α-Mg$_2$P$_2$O$_7$ [P2$_1$/c], (010) facet, Mg termination above Mg and 2 O by r2SCAN meta-GGA → filled surface-state position with respect to the VB maximum 0.22 eV, depth of empty surface states below the conduction band minimum 0.71 eV, isotropic part of the surface stress tensor (positive for tension) 1.0 N/m
zinc beryllium oxide Zn$_3$BeO$_4$ [Pmn2$_1$], (010) facet, Zn$_2$O$_2$ termination above BeO by r2SCAN meta-GGA → filled surface-state position with respect to the VB maximum 0.16 eV, isotropic part of the surface stress tensor (positive for tension) -1.1 N/m
Ba$_2$ZnTeO$_6$ [Fm-3m], (100) facet, a half-occupied layer of Ba termination above O by r2SCAN meta-GGA → filled surface-state position with respect to the VB maximum 0.32 eV, isotropic part of the surface stress tensor (positive for tension) 2.7 N/m
gadolinium copper oxide GdCuO$_2$ [R-3m], (01-15) facet, a half-occupied layer of Cu termination above GdO$_2$ by r2SCAN meta-GGA → filled surface-state position with respect to the VB maximum 0.15 eV, depth of empty surface states below the conduction band minimum 0.87 eV, isotropic part of the surface stress tensor (positive for tension) 1.0 N/m
Ge8Se7S [P-1], (-112) surface, ending in Se3S over 4 Se by r2SCAN+rVV10 → filled surface-state position with respect to the VB maximum 0.12 eV, isotropic part of the surface stress tensor (positive for tension) 0.2 N/m
ScIn(PO4)2 [I-4m2], (100) surface, ending in 2 O over ScInP2O4 by r2SCAN meta-GGA → filled surface-state position with respect to the VB maximum 0.34 eV, depth of empty surface states below the conduction band minimum 0.17 eV, isotropic part of the surface stress tensor (positive for tension) 2.0 N/m
La3Si6N11 [P4bm], (100) surface, ending in N over Si by r2SCAN meta-GGA → filled surface-state position with respect to the VB maximum 0.14 eV, depth of empty surface states below the conduction band minimum 0.83 eV, isotropic part of the surface stress tensor (positive for tension) -0.3 N/m
orthorhombic GdScO$_3$, (121) facet, O termination above 2 O, O and O by r2SCAN meta-GGA → filled surface-state position with respect to the VB maximum 0.41 eV, isotropic part of the surface stress tensor (positive for tension) 0.8 N/m
ScAl2F9 [P-3m1], (0001) surface, ending in half a plane of F over Al by r2SCAN meta-GGA → filled surface-state position with respect to the VB maximum 1.14 eV, depth of empty surface states below the conduction band minimum 0.63 eV, isotropic part of the surface stress tensor (positive for tension) -0.2 N/m
barium cobalt ruthenium oxide Ba$_3$CoRu$_2$O$_9$ [Cmcm], (110) facet, a half-occupied layer of Ba$_2$Co$_2$ termination above O by r2SCAN+U → filled surface-state position with respect to the VB maximum 0.20 eV, isotropic part of the surface stress tensor (positive for tension) 0.1 N/m
Cs3HgBr5 [Pnma], (001) surface, ending in Br over Br and 2 Cs by r2SCAN+rVV10 → filled surface-state position with respect to the VB maximum 0.39 eV, isotropic part of the surface stress tensor (positive for tension) -0.1 N/m
Co4B6O13 [I-43m], (100) surface, ending in half a plane of B over 2 Co by r2SCAN+U → filled surface-state position with respect to the VB maximum 0.94 eV, isotropic part of the surface stress tensor (positive for tension) -1.1 N/m
K3GeO3(NH2) [P-1], (010) surface, ending in K over H by r2SCAN meta-GGA → filled surface-state position with respect to the VB maximum 0.29 eV, isotropic part of the surface stress tensor (positive for tension) 0.0 N/m
YCo3O6 [C2/m], (131) surface, ending in 3 O over YCo3 by r2SCAN+U → filled surface-state position with respect to the VB maximum 0.40 eV, depth of empty surface states below the conduction band minimum 0.37 eV, isotropic part of the surface stress tensor (positive for tension) 1.3 N/m
Cs2KFeF6 [Fm-3m], (111) surface, ending in half a plane of K over Cs by r2SCAN+U → filled surface-state position with respect to the VB maximum 0.19 eV, isotropic part of the surface stress tensor (positive for tension) 0.3 N/m
Na$_3$La$_9$O$_3$(BO$_3$)$_8$ [P-62m], (10-12) facet, O (out of O$_2$B) termination above a half-occupied layer of O, LaO, OB (out of O$_2$B) and NaLaO$_4$B$_2$ by r2SCAN meta-GGA → filled surface-state position with respect to the VB maximum 0.27 eV, depth of empty surface states below the conduction band minimum 0.51 eV, isotropic part of the surface stress tensor (positive for tension) 0.3 N/m